{"formula": "AgPd2V", "sg": "P4/mmm", "xc": "PBEsol", "wavenumber of the lowest-lying optical phonon at the Brillouin zone centre (negative if imaginary) [cm⁻¹]": 100.3, "mean linear thermal expansivity at room temperature [×10⁻⁶ K⁻¹]": 11.64, "Gruneisen gamma at room temperature": 2.249, "heat capacity at constant pressure (300 K) [J/(mol K)]": 99.52, "standard entropy at 298.15 K [J/(mol K)]": 139.76}
{"formula": "ordered Sc0.5Al0.5N", "sg": "P-3m1", "xc": "PBEsol", "wavenumber of the lowest-lying optical phonon at the Brillouin zone centre (negative if imaginary) [cm⁻¹]": 125.2, "mean linear thermal expansivity at room temperature [×10⁻⁶ K⁻¹]": 8.220, "Gruneisen gamma at room temperature": 1.860, "heat capacity at constant pressure (300 K) [J/(mol K)]": 36.56, "standard entropy at 298.15 K [J/(mol K)]": 28.68}
{"formula": "Se2Si", "sg": "I-42d", "xc": "PBEsol", "wavenumber of the lowest-lying optical phonon at the Brillouin zone centre (negative if imaginary) [cm⁻¹]": 64.79, "mean linear thermal expansivity at room temperature [×10⁻⁶ K⁻¹]": 11.03, "Gruneisen gamma at room temperature": 0.495, "heat capacity at constant pressure (300 K) [J/(mol K)]": 67.02, "standard entropy at 298.15 K [J/(mol K)]": 99.75, "experimental value": "Se2Si (phase not stated): standard entropy = 94.2 J/(mol K) (298 K)"}
{"formula": "Ba3Cl3P", "sg": "Pm-3m", "xc": "PET-OMAD-S (machine-learned potential)", "wavenumber of the lowest-lying optical phonon at the Brillouin zone centre (negative if imaginary) [cm⁻¹]": 41.57, "mean linear thermal expansivity at room temperature [×10⁻⁶ K⁻¹]": 19.69, "Gruneisen gamma at room temperature": 1.634, "heat capacity at constant pressure (300 K) [J/(mol K)]": 174.72, "standard entropy at 298.15 K [J/(mol K)]": 317.17}